Crystal  Space group  Functional  Result
cubic Pd6AuBi  Fm-3m, no. 225  r²SCAN  imaginary part of the interband dielectric function at 3 eV 15; imaginary part of the interband dielectric function at 5 eV 5.3
orthorhombic LaYRhPd  Amm2, no. 38  r²SCAN  imaginary part of the interband dielectric function at 3 eV 12; imaginary part of the interband dielectric function at 5 eV 7.4
Pd2Zn  Pnma  r²SCAN  imaginary part of the interband dielectric function at 0.5 eV 37; imaginary part of the interband dielectric function at 0.75 eV 39; imaginary part of the interband dielectric function at 1 eV 43; imaginary part of the interband dielectric function at 1.25 eV 43; imaginary part of the interband dielectric function at 1.5 eV 33; imaginary part of the interband dielectric function at 2 eV 20
monoclinic La3IrIn  P2_1/m, no. 11  r²SCAN  imaginary part of the interband dielectric function at 3 eV 12; imaginary part of the interband dielectric function at 5 eV 6.9